Calculated properties

- TaRu(101) [P4/mmm]/MgO(100) [Fm-3m]: r2SCAN+rVV10 (remark: this method failed a lab check: work of separation) ideal work of separation 1.80 J/m^2
- VWS3Se (P3m1), at a pressure of 2 GPa: PBEsol+DMFT highest long-lived on-site d-electron moment in the paramagnetic (PM) phase 0.481 μ_B, highest instantaneous on-site magnetic moment of the d electrons 1.814 μ_B, quasiparticle mass enhancement 1.466
- Ti16MnC8As7 (P-6m2): r²SCAN atomic volume 13.3 Å³/atom
- MgHfMoO6 (P42nm), O vacancy, site 4c at 0.21 0.21 0.17: DD-RSH-CAM (remark: further charges may be stable) (+2/+1) CTL above the VBM 2.78 eV, (+2/+1) CTL below the CBM 1.08 eV
- MnTeMoO6, O-site Cl (3-fold site) in a sheet, 1/24 substitution: optPBE-vdW (remark: not the ground state; doubtful) E_vac − E_VBM 5.30 eV
- Am2SiO4(CO3) (P-1): r²SCAN energy above hull (E_hull) 0.0 meV atom⁻¹, E_coh 6.14 eV/atom, D_calc 7.86 g/cm3, DFT+SOC formation energy -2.820 eV/atom
- Pd16SbP5 (P-1): r²SCAN V_zz(Sb) 13.9 ×10²¹ V/m², asymmetry parameter of the electric field gradient at Sb 0.66, unsigned quadrupole coupling constant (QCC) of Sb 182 MHz, highest pure quadrupole resonance frequency of antimony 51.0 MHz
- CsSnSb (P63mc): r2SCAN+rVV10 shifted to the HSE06 gap calculated energy difference ΔE (absorption onset minus band gap) 0.11 eV, energy at which direct absorption first reaches 10 per micrometre 1.85 eV, α_dir(589 nm) 24 per μm, ideal solar cell efficiency η (thickness L = 0.5 μm, direct absorption) 16.6 %
- V6WRh (Cmmm): r²SCAN spectral extent of optical hyperbolicity 0.00 eV, average interband dielectric loss factor ε″ over the 800–2500 nm band 60
- Ti2ReB2 (P4/mbm): r²SCAN unscreened Drude plasma energy 3.97 eV, lowest bare plasma energy over all polarisations 3.11 eV, lowest plasmon energy 13.52 eV, total solar absorptance of an opaque surface 46 %, T_vis of a 10 nm film 24 %, spectral extent of optical hyperbolicity 0.00 eV
- Co3Al2 (R-3m): optB88-vdW DOS within ~0.2 eV of E_F 1.180 states/eV per atom, spin polarisation of the electronic states near the Fermi level -71.13 %, maximum spin magnetic moment on a single atom 0.909 μ_B
- La4Bi2N (I4/mmm): r2SCAN+rVV10 electronic density of states N(E_F) with SO coupling 0.56 per eV per atom
- In4AlP3Sb2 (Imm2), at a pressure of 2 GPa: r²SCAN (remark: without LO-TO splitting) highest phonon wavenumber at q = 0 (without LO–TO splitting) 375 cm-1
- CsHoS2 (R-3m): r2SCAN+rVV10 and r2SCAN wavenumber ν̃ of the most intense IR line 175 cm-1, intensity of the strongest infrared line 1094 km/mol, IR intensity summed over all modes 1426 km/mol, highest LO frequency of the IR-active modes 295 cm-1
- Eu2VO4(CO3) (P-1): r²SCAN DOS(E_F) 0.93 per eV per atom
- CaAl4S7 (Pmn21): r²SCAN optical dielectric constant 4.13, ε_ionic 3.32, n 2.03, Δn 0.038, below-bandgap Fresnel reflectance 0.116, α_el 35.0 Å³ per formula unit